At the r2SCAN+rVV10 level, RhSb3S8 (R-3m) shows an isochoric heat capacity (50 K) of 68 J/(mol K), an isochoric heat capacity (100 K) of 162 J/(mol K), an isochoric heat capacity (200 K) of 248 J/(mol K), an isochoric heat capacity (298 K) of 275 J/(mol K), an isochoric heat capacity (600 K) of 293 J/(mol K) and an isochoric heat capacity (1000 K) of 296 J/(mol K).

At the DFT (r2SCAN) level, Be2 P4 Si1 Sn1 (I-4, #82) shows an isochoric heat capacity (50 K) of 20.8 J/(mol K), an isochoric heat capacity (100 K) of 60.0 J/(mol K), an isochoric heat capacity (200 K) of 123.2 J/(mol K), an isochoric heat capacity (298 K) of 156.0 J/(mol K), an isochoric heat capacity (600 K) of 187.2 J/(mol K) and an isochoric heat capacity (1000 K) of 194.4 J/(mol K).

According to r2SCAN+rVV10, As1 Te1 (P-1, #2) has an isochoric heat capacity (50 K) of 24.6 J/(mol K), an isochoric heat capacity (100 K) of 37.6 J/(mol K), an isochoric heat capacity (200 K) of 46.0 J/(mol K), an isochoric heat capacity (298 K) of 48.0 J/(mol K), an isochoric heat capacity (600 K) of 49.4 J/(mol K) and an isochoric heat capacity (1000 K) of 49.8 J/(mol K).

According to DFT (r2SCAN), Co4 Cu1 Ga1 Se8 (F-43m, #216) has an isochoric heat capacity (50 K) of 70 J/(mol K), an isochoric heat capacity (100 K) of 192 J/(mol K), an isochoric heat capacity (200 K) of 293 J/(mol K), an isochoric heat capacity (298 K) of 322 J/(mol K), an isochoric heat capacity (600 K) of 342 J/(mol K) and an isochoric heat capacity (1000 K) of 347 J/(mol K).

At the r2SCAN+rVV10 level, As1 S1 Si1 (P-1, #2) shows an isochoric heat capacity (50 K) of 16.8 J/(mol K), an isochoric heat capacity (100 K) of 34.5 J/(mol K), an isochoric heat capacity (200 K) of 54.9 J/(mol K), an isochoric heat capacity (298 K) of 63.9 J/(mol K), an isochoric heat capacity (600 K) of 71.7 J/(mol K) and an isochoric heat capacity (1000 K) of 73.8 J/(mol K).

At the r2SCAN+rVV10 level, Cl1 H5 Rb6 (C2/m, #12) shows an isochoric heat capacity (50 K) of 121 J/(mol K), an isochoric heat capacity (100 K) of 161 J/(mol K), an isochoric heat capacity (200 K) of 209 J/(mol K), an isochoric heat capacity (298 K) of 244 J/(mol K), an isochoric heat capacity (600 K) of 282 J/(mol K) and an isochoric heat capacity (1000 K) of 293 J/(mol K).

At the r2SCAN+rVV10 level, CdZnSe2 (I-42d) shows an isochoric heat capacity (50 K) of 38.4 J/(mol K), an isochoric heat capacity (100 K) of 70.4 J/(mol K), an isochoric heat capacity (200 K) of 90.4 J/(mol K), an isochoric heat capacity (298 K) of 95.2 J/(mol K), an isochoric heat capacity (600 K) of 98.8 J/(mol K) and an isochoric heat capacity (1000 K) of 99.2 J/(mol K).

At the r2SCAN+U level, Fe1 La2 O6 Zn1 (R-3, #148) shows an isochoric heat capacity (50 K) of 42 J/(mol K), an isochoric heat capacity (100 K) of 101 J/(mol K), an isochoric heat capacity (200 K) of 177 J/(mol K), an isochoric heat capacity (298 K) of 209 J/(mol K), an isochoric heat capacity (600 K) of 238 J/(mol K) and an isochoric heat capacity (1000 K) of 245 J/(mol K).